DFT results

compound, symmetry, method, volume of the unit cell (Z = 2) [Å³]
Cs3AuBr2, "I4/mmm, no. 139", MACE-MPA-0 (machine-learned potential), 589.7